With DFT-r2SCAN, we obtain for Sc4ZrCo (space group C2/m) an electronic DOS at the Fermi energy of 0.88 per eV per atom.
Calculations on monoclinic Cs₃PaS₆Y₂ (space group C2/m) with r²SCAN+rVV10 yield an electronic DOS at the Fermi energy of 0.45 per eV per atom.
With DFT-r2SCAN, we obtain for cubic CPbTm₃ (space group Pm3̄m) an electronic DOS at the Fermi energy of 0.43 per eV per atom.
Calculations on tetragonal CrRu₅Si₄ (space group P4/mmm) with DFT-r2SCAN yield an electronic DOS at the Fermi energy of 0.29 per eV per atom.
Calculations on monoclinic NiPd₄Rh (space group C2/m) with DFT-r2SCAN yield an electronic DOS at the Fermi energy of 0.90 per eV per atom.
With DFT-r2SCAN, we obtain for rhombohedral Ag₂AuCa₄ (space group R3̄m) an electronic DOS at the Fermi energy of 0.92 per eV per atom.
With DFT-r2SCAN, we obtain for NbRh4Ga3 (space group Pmma) an electronic DOS at the Fermi energy of 0.54 per eV per atom.
Calculations on Y2RuZn2 (space group C2/m) with DFT-r2SCAN yield an electronic DOS at the Fermi energy of 0.72 per eV per atom.
Calculations on tetragonal CrGa₂Pt₉ (space group P4/mmm) with DFT-r2SCAN yield an electronic DOS at the Fermi energy of 0.97 per eV per atom.
Calculations on monoclinic ScZn₆Zr₃ (space group P2₁/m) with DFT-r2SCAN yield an electronic DOS at the Fermi energy of 0.53 per eV per atom.
Calculations on hexagonal NbSe₂ (niobium diselenide) (space group P6₃/mmc) with r²SCAN+rVV10 yield an electronic DOS at the Fermi energy of 0.49 per eV per atom.
Calculations on tetragonal La₂Ni₄Si₃Zn (space group P4̄m2) with DFT-r2SCAN yield an electronic DOS at the Fermi energy of 0.55 per eV per atom.
Calculations on orthorhombic AsPdS (space group Pmn2₁) with DFT-r2SCAN yield an electronic DOS at the Fermi energy of 0.55 per eV per atom.
Calculations on orthorhombic Bi₂PPd₃ (space group Cmcm) with DFT-r2SCAN yield an electronic DOS at the Fermi energy of 0.54 per eV per atom.
With DFT-r2SCAN, we obtain for hexagonal Ca₂Mg₆Sn₃ (space group P6̄2m) an electronic DOS at the Fermi energy of 0.27 per eV per atom.
With r²SCAN+U+rVV10, we obtain for monoclinic Cl₆TlV₂ (space group C2/m) an electronic DOS at the Fermi energy of 0.37 per eV per atom.
Calculations on orthorhombic As₄La₆P (space group Cmcm) with r²SCAN+rVV10 yield an electronic DOS at the Fermi energy of 0.41 per eV per atom.
Calculations on tetragonal Na₂P₂Rh (space group P4/mbm) with DFT-r2SCAN yield an electronic DOS at the Fermi energy of 0.22 per eV per atom.
Calculations on SrAgGa2Si (space group Imm2) with DFT-r2SCAN yield an electronic DOS at the Fermi energy of 0.22 per eV per atom.
Calculations on orthorhombic NiTe₂Ti (space group Cmce) with r²SCAN+rVV10 yield an electronic DOS at the Fermi energy of 0.26 per eV per atom.
With DFT-r2SCAN, we obtain for cubic AlLiMgPt (space group F4̄3m) an electronic DOS at the Fermi energy of 0.31 per eV per atom.
Calculations on Y6Cu5Ag (space group Cmmm) with DFT-r2SCAN yield an electronic DOS at the Fermi energy of 0.54 per eV per atom.
Calculations on orthorhombic GeMn₃N (space group Cmcm) with DFT-r2SCAN yield an electronic DOS at the Fermi energy of 0.35 per eV per atom.
Calculations on cubic CoNiTi₄ (space group F4̄3m) with DFT-r2SCAN yield an electronic DOS at the Fermi energy of 0.86 per eV per atom.